formula & symmetry & method & result \\
\hline
Ta₅Mn₄Rh & P4/mmm, no. 123 & DFT (r2SCAN) & size of the spin moment per rhodium atom with spin-orbit interaction included 0.43 μB; total spin moment (SOC included) 0.73 μB per formula unit \\
LiCuPu₂O₈ & Cmmm, no. 65 & r²SCAN+U & size of the spin moment per copper atom with spin-orbit interaction included 0.62 μB; size of the spin moment per plutonium atom with spin-orbit interaction included 1.42 μB; size of the spin moment per oxygen atom with spin-orbit interaction included 0.10 μB \\